First-principles data

Ta (space group Im-3m) by PET-OMat-S (machine-learned potential) → volume of the unit cell 36.50 Å³, number of atoms in the cell 2, volume per atom 18.25 Å³
LaRuSi (space group P4/nmm) by HSE → volume of the unit cell 129.4 Å³, number of formula units Z 2
Si8Th3Y (space group P-4m2, tetragonal) by GGA-PBEsol → cell volume V 235.9 Å³, number of formula units Z 1, volume per atom 19.66 Å³
AgCa2 (space group I4/mcm, tetragonal) by GGA-PBEsol → unit cell volume (Z = 4) 355.8 Å³
OSn (space group Pca21, orthorhombic) by SCAN+rVV10 → unit cell volume 150.2 Å³, number of formula units Z 4
CuNbRhW (space group Pmm2, orthorhombic) by r²SCAN+SOC → conventional cell volume (4 atoms) 58.66 Å³
Al5As2N3 (space group I4/mmm, tetragonal) by r²SCAN → unit cell volume 260.0 Å³, number of atoms in the cell 20
MnS (space group Fm-3m, cubic) by PBE+D2 (remark: not the ground state) → conventional cell volume 124.8 Å³, number of atoms in the cell 8, volume per atom 15.61 Å³